Simulation summary

r2SCAN+SOC gives the (110) surface of cubic ZnAgYLa (F-43m) (10.3 Å thick) (remark: doubtful: it includes the strain energy of another functional's geometry) a γ_surf of 0.9 J m-2.

SOGGA predicts that the (110) surface of Sc5Sb4S (I4/mmm) (5.7 Å film) (remark: doubtful: it includes the strain energy of another functional's geometry) has a γ_surf of 0.6 J m-2.

r2SCAN gives cubic Ag4PdCa (F-43m) (biaxially strained by -1% in the (111) plane) (remark: without LO-TO splitting) a highest optical phonon frequency at Γ of 263 cm-1.

r2SCAN+rVV10 gives rhombohedral Sb2Po2Se (R-3m) a minimum antimony–selenium bond distance d_min of 3.02 Å and a minimum antimony–polonium bond distance d_min of 3.06 Å.

MACE-MPA-0 (machine-learned potential) gives orthorhombic B2NP (Pmn21) a polycrystalline shear modulus in the Voigt-Reuss-Hill approximation of 92.88 GPa, an E_Hill of 236.8 GPa, a ν_VRH of 0.275, a H_V (empirical estimate) of 14.02 GPa, a longitudinal wave velocity of the polycrystalline aggregate of 9.869 km s⁻¹ and an aggregate shear-wave velocity V_S of 5.501 km s⁻¹.

B3LYP gives C-type Dy2O3 (remark: 4f levels left out) a theoretical minimum direct band gap of 5.80 eV. In the lab, Dy2O3 (Ia-3) shows a band gap of 4.9 eV.

r2SCAN gives orthorhombic FeZrP (Pnma) a r.m.s. amplitude of vibration of phosphorus parallel to the a axis at 298 K of 0.063 Å, a u_rms(P) along b at 298 K of 0.061 Å and an rms displacement of P along c at 298 K of 0.073 Å.

r2SCAN+rVV10 predicts that In5SnSb3Te (C2221) has a density of 5.59 g/cm³, an E_compound − E_competing phases of 11 meV per atom and an E_coh per atom of 2.94 eV per atom.

HSE06 predicts that rhombohedral Al2La2Se (R-3m) has a lowest Γ-point phonon frequency excluding acoustic modes (imaginary reported as negative) of 99.14 cm-1.

r2SCAN+rVV10 with HSE06 band edges predicts that the I self-interstitial in rhombohedral ScI3 (R-3) has an emission bandwidth at 300 K for electron capture by a center of charge 0 of 0.37 eV.

LDA gives tetragonal BaLiSb (P4/nmm) (remark: doubtful: the gap is so narrow that the bands may be inverted) an effective mass of electrons of 0.57 m_0.

r2SCAN predicts that tetragonal Au5MgY4 (P4/mmm) has an E_f of -0.8 eV per atom.

r2SCAN gives orthorhombic UFrSbO6 (Imma) an energy separation between the two highest valence bands of 0.16 eV.

r2SCAN+rVV10 gives P63/mmc Sr(0001)/I-42m Cu2CdSiTe4(110) a minimum distance across the interface d_min of 2.96 Å and a dipole-induced potential shift at the interface of -2.06 eV.

DD-RSH-CAM gives a missing O atom in monoclinic TaLaO4 (site multiplicity 4, Wyckoff letter e, coordinates 0.16 -0.01 0.14) (remark: further charges may be stable) a (2+/+) level relative to the valence band maximum of 4.76 eV, a (2+/+) level's depth below the conduction band minimum of 1.42 eV, a (+/0) level relative to the valence band maximum of 5.01 eV and a (+/0) level's depth below the conduction band minimum of 1.17 eV.

r2SCAN predicts that Ni0.5Ti0.5 amorphous alloy (remark: a learned potential made the glass) has a density of 6.54 g/cm³.